Computed values

TaCoNiB2 (I-4m2, tetragonal) by r2SCAN meta-GGA => conventional cell volume 95.10 Å³, number of atoms in the cell 10, volume per atom 9.510 Å³
tantalum phosphide (TaP) (I41md, tetragonal) by r2SCAN meta-GGA => conventional cell volume 126.0 Å³, number of formula units Z 4
CeMn4Al8 (I4/mmm, tetragonal) by r2SCAN meta-GGA => conventional cell volume (26 atoms) 410.8 Å³, volume per atom 15.80 Å³
hydrophilite (calcium chloride) by r2SCAN+D4 => conventional cell volume 165.7 Å³, number of formula units Z 2
VSn2S3Te2Se (Cm, monoclinic) by rev-vdW-DF2 => conventional cell volume 453.4 Å³, number of formula units Z 2, volume per atom 25.19 Å³
C14H10AgN5O3S2 (P2/c, monoclinic) by r2SCAN+rVV10 => conventional cell volume 740.6 Å³, number of formula units Z 2, volume per atom 10.58 Å³
PbCd4Te4Se (Imm2, orthorhombic) by DFT (PBEsol) => conventional cell volume (Z = 2) 702.0 Å³, volume per atom 35.10 Å³
Y2BiSbTe6 (Pm, monoclinic) by r2SCAN meta-GGA => conventional cell volume (10 atoms) 334.8 Å³
CoPt3O6 (Cmmm, orthorhombic) by r2SCAN meta-GGA => conventional cell volume 222.8 Å³, number of atoms in the cell 20
SrZn2O3 (Immm, orthorhombic) by DFT (PBEsol) => conventional cell volume (12 atoms) 147.2 Å³
Zn3SSeTe (Cm, monoclinic) by r2SCAN meta-GGA => conventional cell volume 280.9 Å³, number of atoms in the cell 12
NiCu4 (I4/m, tetragonal) by PET-OMat-S (machine-learned potential) => conventional cell volume (10 atoms) 115.3 Å³
Co4PtNi2Al (R-3m) by PET-OMat-S (machine-learned potential) => conventional cell volume (hexagonal axes, 24 atoms) 283.1 Å³
GaB4N4P (R3m, rhombohedral) by PET-OMat-S (machine-learned potential) => conventional cell volume (hexagonal axes) 243.8 Å³, number of atoms in the cell 30
bismuth germanate (Bi4Ge3O12) (I-43d, cubic) by r2SCAN+D4 => conventional cell volume (Z = 4) 1154 Å³, volume per atom 15.19 Å³
MgHf2In3 (Cmmm, orthorhombic) by DFT (PBEsol) => conventional cell volume 250.3 Å³, number of atoms in the cell 12
MgAu2SnS4 (P-42m, tetragonal) by OFR2 => conventional cell volume (Z = 1) 184.8 Å³
AuNiSn (I4/mmm, tetragonal) by PET-OMat-S (machine-learned potential) => conventional cell volume (12 atoms) 214.3 Å³
ZnZrNi2 (P4/mmm, tetragonal) by r2SCAN meta-GGA => conventional cell volume 56.02 Å³, number of formula units Z 1
strontium magnesium fluoride (SrMgF4) (I41/a, tetragonal) by DFT (PBEsol) => conventional cell volume (24 atoms) 336.9 Å³
FeSn15Te16 (Fmm2, orthorhombic) by r2SCAN+rVV10 => conventional cell volume (128 atoms) 3988 Å³, volume per atom 31.16 Å³
half-Heusler TiNiGe (F-43m, cubic) by r2SCAN meta-GGA => conventional cell volume 177.4 Å³, number of formula units Z 4
Mo2InC (R3m, rhombohedral) by r2SCAN+SOC => conventional cell volume (hexagonal axes) 174.4 Å³, number of atoms in the cell 12
CsVN2 (Fd-3m, cubic) by r2SCAN meta-GGA => conventional cell volume 575.7 Å³, number of atoms in the cell 32
InAu2Sb (P-6m2, hexagonal) by optB88-vdW => conventional cell volume (Z = 1) 96.40 Å³
CoSbSe (P2/m, monoclinic) by r2SCAN meta-GGA => conventional cell volume (6 atoms) 113.2 Å³
BaPtTe (I41md) by SevenNet-l3i5 (machine-learned potential) => conventional cell volume 361.1 Å³, number of atoms in the cell 12
MnNiP2 (Pmc21, orthorhombic) by r2SCAN meta-GGA => conventional cell volume 96.88 Å³, number of formula units Z 2
LaCuAu4Ga2 (R-3m) by r2SCAN meta-GGA => conventional cell volume (hexagonal axes, Z = 3) 457.9 Å³
SrLa2TiO6 (R-3, rhombohedral) by LAK => conventional cell volume (hexagonal axes, 30 atoms) 452.4 Å³
Ba8Hf3Sb4O24 (Pm-3m) by r2SCAN meta-GGA => conventional cell volume (Z = 1) 566.3 Å³
LiGeBiSe3 (P3m1, trigonal) by rev-vdW-DF2 => conventional cell volume 146.5 Å³, number of formula units Z 1, volume per atom 24.42 Å³